DFT results

Q: What does DFT-r2SCAN give for InPd₉V₂ (#123)?
A: The energy above hull (E_hull) is 2 meV atom⁻¹, the crystal binding energy relative to isolated atoms is 4.41 eV per atom, the D(E_F) is 0.53 per eV per atom, the γ_bare is 14.9 mJ/(mol K²) and the D_calc is 10.82 g cm⁻³.